Calculated properties

- rhombohedral Br6CeLi2Na in R3: r2SCAN+U site moments (Ce) 1.01 μB
- hexagonal La2P2Pd in P6_3/mmc: DFT (r2SCAN) shear modulus 44.2 GPa, Young's modulus 115 GPa, Poisson ratio 0.30, density 6.21 g/cm³, hydrostatic bulk modulus 93.4 GPa, universal anisotropy index 0.06
- HgCr2Se4 in Fd-3m: r2SCAN+rVV10 energy of formation -0.70 eV/atom
- rhombohedral Ga2NiY in R-3m: DFT (LDA) calculated band gap 0.00 eV